Calculated properties

| Compound | Space group | Functional | Result |
|---|---|---|---|
| Au4RhBa7 | Cm, No. 8 | DFT (r2SCAN) | PDOS(E_F) of barium 5d orbitals per eV per atom of Ba 0.73; PDOS(E_F) of rhodium 4d orbitals per eV per atom of Rh 0.11; PDOS(E_F) of gold 5d orbitals per eV per atom of Au 0.021 |
| Ta4Ru | I4/m | DFT (r2SCAN) | PDOS(E_F) of tantalum 5d orbitals per eV per atom of Ta 0.55; PDOS(E_F) of ruthenium 4d orbitals per eV per atom of Ru 0.22 |
| Ga4V5 | I4/mmm, No. 139 | DFT (r2SCAN) | PDOS(E_F) of vanadium 3d orbitals per eV per atom of V 0.47; PDOS(E_F) of gallium 4s orbitals per eV per atom of Ga 0.007; PDOS(E_F) of gallium 4p orbitals per eV per atom of Ga 0.055 |
| Cr6RhIr5 | Immm | DFT (r2SCAN) | PDOS(E_F) of chromium 3d orbitals per eV per atom of Cr 1.17; PDOS(E_F) of rhodium 4d orbitals per eV per atom of Rh 0.73; PDOS(E_F) of iridium 5d orbitals per eV per atom of Ir 0.86 |
| Mg2YLa4 | R-3m, No. 166 | DFT (r2SCAN) | PDOS(E_F) of lanthanum 5d orbitals per eV per atom of La 1.20; PDOS(E_F) of lanthanum 4f orbitals per eV per atom of La 0.11; PDOS(E_F) of yttrium 4d orbitals per eV per atom of Y 1.23 |
| Zn2Au3Cu2 | C2/m, No. 12 | DFT (r2SCAN) | PDOS(E_F) of copper 3d orbitals per eV per atom of Cu 0.086; PDOS(E_F) of gold 5d orbitals per eV per atom of Au 0.067; PDOS(E_F) of zinc 3d orbitals per eV per atom of Zn 0.006 |
| 1T'-WTe2 | P2_1/m, No. 11 | r²SCAN+rVV10 | PDOS(E_F) of tungsten 5d orbitals per eV per atom of W 0.16; PDOS(E_F) of tellurium 5s orbitals per eV per atom of Te 0.001; PDOS(E_F) of tellurium 5p orbitals per eV per atom of Te 0.11 |
| Rh2Y7S2 | Imm2, No. 44 | DFT (r2SCAN) | PDOS(E_F) of yttrium 4d orbitals per eV per atom of Y 0.68; PDOS(E_F) of rhodium 4d orbitals per eV per atom of Rh 0.21; PDOS(E_F) of sulfur 3p orbitals per eV per atom of S 0.028 |
| RuY6S4 | Cmcm, No. 63 | DFT (r2SCAN) | PDOS(E_F) of yttrium 4d orbitals per eV per atom of Y 0.53; PDOS(E_F) of ruthenium 4d orbitals per eV per atom of Ru 0.54; PDOS(E_F) of sulfur 3p orbitals per eV per atom of S 0.054 |
| E-Al18Cr2Mg3 | - | DFT (r2SCAN) | PDOS(E_F) of chromium 3d orbitals per eV per atom of Cr 0.78; PDOS(E_F) of aluminum 3p orbitals per eV per atom of Al 0.18 |
| Au3Y2Si | Pmm2, No. 25 | DFT (r2SCAN) | PDOS(E_F) of yttrium 4d orbitals per eV per atom of Y 0.62; PDOS(E_F) of gold 5d orbitals per eV per atom of Au 0.059; PDOS(E_F) of silicon 3p orbitals per eV per atom of Si 0.33 |
| MnZr2B2 | P4/mbm, No. 127 | DFT (r2SCAN) | PDOS(E_F) of zirconium 4d orbitals per eV per atom of Zr 0.81; PDOS(E_F) of manganese 3d orbitals per eV per atom of Mn 1.29; PDOS(E_F) of boron 2p orbitals per eV per atom of B 0.19 |
| Sc2Mg3 | P4/mmm | DFT (r2SCAN) | PDOS(E_F) of scandium 3d orbitals per eV per atom of Sc 1.08 |
| GaCu2Sr2 | Immm, No. 71 | DFT (r2SCAN) | PDOS(E_F) of strontium 4d orbitals per eV per atom of Sr 0.54; PDOS(E_F) of copper 3d orbitals per eV per atom of Cu 0.12; PDOS(E_F) of gallium 4s orbitals per eV per atom of Ga 0.028; PDOS(E_F) of gallium 4p orbitals per eV per atom of Ga 1.06 |
| Pt5PdY2 | Pbam, No. 55 | DFT (r2SCAN) | PDOS(E_F) of yttrium 4d orbitals per eV per atom of Y 0.28; PDOS(E_F) of palladium 4d orbitals per eV per atom of Pd 0.47; PDOS(E_F) of platinum 5d orbitals per eV per atom of Pt 0.61 |
| Ti5Si3O | P6_3/mcm, No. 193 | DFT (r2SCAN) | PDOS(E_F) of titanium 3d orbitals per eV per atom of Ti 0.84; PDOS(E_F) of silicon 3p orbitals per eV per atom of Si 0.068; PDOS(E_F) of oxygen 2p orbitals per eV per atom of O 0.075 |
| Ba2MnPd3As4 | P-4m2 | DFT (r2SCAN) | PDOS(E_F) of barium 5d orbitals per eV per atom of Ba 0.24; PDOS(E_F) of manganese 3d orbitals per eV per atom of Mn 0.29; PDOS(E_F) of palladium 4d orbitals per eV per atom of Pd 0.36; PDOS(E_F) of arsenic 4s orbitals per eV per atom of As 0.027; PDOS(E_F) of arsenic 4p orbitals per eV per atom of As 0.45 |
| Bi4Rh2Sr3 | C2/m, No. 12 | r²SCAN+rVV10 | PDOS(E_F) of strontium 4d orbitals per eV per atom of Sr 0.24; PDOS(E_F) of rhodium 4d orbitals per eV per atom of Rh 0.68; PDOS(E_F) of bismuth 6s orbitals per eV per atom of Bi 0.028; PDOS(E_F) of bismuth 6p orbitals per eV per atom of Bi 0.33 |
| Al2CuRh2FeTi2 | P-4m2, No. 115 | DFT (r2SCAN) | PDOS(E_F) of titanium 3d orbitals per eV per atom of Ti 0.57; PDOS(E_F) of iron 3d orbitals per eV per atom of Fe 0.73; PDOS(E_F) of rhodium 4d orbitals per eV per atom of Rh 0.39; PDOS(E_F) of copper 3d orbitals per eV per atom of Cu 0.16; PDOS(E_F) of aluminum 3p orbitals per eV per atom of Al 0.30 |
| CaLaPd5P2 | P4/mmm | DFT (r2SCAN) | PDOS(E_F) of calcium 3d orbitals per eV per atom of Ca 0.061; PDOS(E_F) of lanthanum 5d orbitals per eV per atom of La 0.21; PDOS(E_F) of lanthanum 4f orbitals per eV per atom of La 0.029; PDOS(E_F) of palladium 4d orbitals per eV per atom of Pd 0.13; PDOS(E_F) of phosphorus 3p orbitals per eV per atom of P 0.18 |
| Cu4Sr3Ge4 | Immm, No. 71 | DFT (r2SCAN) | PDOS(E_F) of strontium 4d orbitals per eV per atom of Sr 0.38; PDOS(E_F) of copper 3d orbitals per eV per atom of Cu 0.14; PDOS(E_F) of germanium 4s orbitals per eV per atom of Ge 0.023; PDOS(E_F) of germanium 4p orbitals per eV per atom of Ge 0.58 |
| Pd2Mg4Ba | P4_2/mnm, No. 136 | DFT (r2SCAN) | PDOS(E_F) of barium 5d orbitals per eV per atom of Ba 0.66; PDOS(E_F) of palladium 4d orbitals per eV per atom of Pd 0.10 |
| Sc5Sb2 | Cmcm | DFT (r2SCAN) | PDOS(E_F) of scandium 3d orbitals per eV per atom of Sc 1.11; PDOS(E_F) of antimony 5s orbitals per eV per atom of Sb 0.005; PDOS(E_F) of antimony 5p orbitals per eV per atom of Sb 0.062 |
| ZnAuBa | P-6m2, No. 187 | DFT (r2SCAN) | PDOS(E_F) of barium 5d orbitals per eV per atom of Ba 0.97; PDOS(E_F) of gold 5d orbitals per eV per atom of Au 0.056; PDOS(E_F) of zinc 3d orbitals per eV per atom of Zn 0.005 |